AlLaLi2O4 (P3_121) | PBEsol, at the ground state's structure | estimated depth of the Ce³⁺ 5d level below the conduction band edge: 0.43 eV
Al3O12Sc2Y3 garnet | PBEsol, at the ground state's structure | estimated depth of the Ce³⁺ 5d level below the conduction band edge: 0.60 eV